r2SCAN with HSE06 band edges predicts that substitutional Mn on the Cu site (Mn_Cu) in NaCuTiS3 (Pnma) (remark: further charges may be stable) has a spectral width of the emission at T = 300 K (h⁺ capture, initial q = 0) of 0.33 eV.
hybrid DFT (HSE06) gives substitutional Sc on the Ca site (Sc_Ca) in α-CaF2 a spectral width of the emission at T = 300 K (h⁺ capture, initial q = 0) of 0.81 eV.
r2SCAN with HSE06 band edges predicts that antisite Pd on the Na sublattice (Pd_Na) in Na2PdP2O7 (C2/c) has a PL FWHM (300 K, electron capture, initial charge +1) of 0.63 eV.
r2SCAN with HSE06 band edges predicts that substitutional Al on the Si site (Al_Si) in X1-Lu2SiO5 (remark: further charges may be stable) has a PL FWHM (300 K, electron capture, initial charge 0) of 0.72 eV.
r2SCAN with HSE06 band edges gives antisite Ga on the Ag sublattice (Ga_Ag) in Ag2Ga2Se3S (C2) (remark: further charges may be stable) a spectral width of the emission at T = 300 K (h⁺ capture, initial q = +1) of 0.39 eV.
r2SCAN with HSE06 band edges gives substitutional Fe on the Zn site (Fe_Zn) in Sr9Cu2Zn4O14 (C2/m) (lattice site 4i, frac. coords [0.39, 0, 0.8]) a spectral width of the emission at T = 300 K (h⁺ capture, initial q = 0) of 0.62 eV.
r2SCAN with HSE06 band edges gives substitutional Y on the Hf site (Y_Hf) in ordered Hf0.5Zr0.5O2 (P2_1) a PL FWHM (300 K, electron capture, initial charge 0) of 0.65 eV.
r2SCAN with HSE06 band edges gives antisite Si on the C sublattice (Si_C) in 15R-SiC (R3m) (crystallographic site 3a located at 0, 0, 0.05) a PL FWHM (300 K, electron capture, initial charge +1) of 0.37 eV.
r2SCAN with HSE06 band edges gives an As vacancy (V_As) in chalcopyrite Ga0.5Al0.5As (I-42d) (remark: further charges may be stable) a PL FWHM (300 K, electron capture, initial charge +1) of 0.36 eV.
r2SCAN with HSE06 band edges gives substitutional Cl on the O site (Cl_O) in Sr2Al2O5 (Ima2) (Wyckoff 8c, x = 0.14, y = 0.05, z = 0.49) a spectral width of the emission at T = 300 K (h⁺ capture, initial q = 0) of 0.78 eV.
r2SCAN with HSE06 band edges predicts that a Mg vacancy (V_Mg) in niningerite (MgS) has a PL FWHM (300 K, electron capture, initial charge -1) of 0.45 eV.
r2SCAN with HSE06 band edges predicts that a W vacancy (V_W) in Bi2W2O9 (Pbcn) has a PL FWHM (300 K, electron capture, initial charge -5) of 0.63 eV.